{"formula": "WNb2S4Se2", "sg": "No. 156", "xc": "r2SCAN+D3(BJ)", "unit cell volume [Å³]": 182.8, "number of formula units Z": 1, "volume per atom [Å³]": 20.31}
{"formula": "Cu4LiAl", "sg": "No. 12", "xc": "HSE", "unit cell volume [Å³]": 150.5, "number of formula units Z": 2}
{"formula": "MgZn2O3", "sg": "No. 36", "xc": "SevenNet-0+D3(BJ) (machine-learned potential)", "unit cell volume (Z = 4) [Å³]": 289.9, "volume per atom [Å³]": 12.08}
{"formula": "BeOsSi", "sg": "I4mm", "xc": "PET-OMat-S+D3(BJ) (machine-learned potential)", "unit cell volume (Z = 2) [Å³]": 66.95}
{"formula": "InGaSe3", "sg": "No. 12", "xc": "GGA-PBEsol", "unit cell volume (20 atoms) [Å³]": 487.6}
{"formula": "Nb2Mo2S7Se", "sg": "No. 156", "xc": "GFN1-xTB (tight binding)", "unit cell volume (12 atoms) [Å³]": 205.3, "volume per atom [Å³]": 17.11}
{"formula": "TaWMo2C4", "sg": "No. 156", "xc": "r²SCAN", "unit cell volume [Å³]": 85.02, "number of formula units Z": 1, "volume per atom [Å³]": 10.63}
{"formula": "Sr2HgGe", "sg": "I4/mmm", "xc": "SCAN", "unit cell volume [Å³]": 234.5, "number of atoms in the cell": 8}